NiO in R-3m, No. 166 was studied in RS-DDH, where its magnetic moment equals 0.0 μ_B/atom.

Within r2SCAN meta-GGA, Sc2Cr4Ge3C3 in C2/c, No. 15 is found to have a magnetic moment of 0.0 μ_B/atom.

KGeVSe3 in P21/m was studied in r²SCAN+rVV10, where its magnetic moment equals 0.3 μ_B/atom.

In2UBr6 in P2_1/c, No. 14 was studied in r²SCAN+U, where its magnetic moment equals 0.2 μ_B/atom.